Task: estimate the DFT (PBE) result for WC-type HfN.
Answer: unit cell volume 24.25 Å³, number of atoms in the cell 2 and volume per atom 12.13 Å³

Task: estimate the PET-OMAD-S (machine-learned potential) result for Ir₅MoTi₄ (P4/mmm).
Answer: unit cell volume 145.6 Å³, number of atoms in the cell 10 and volume per atom 14.56 Å³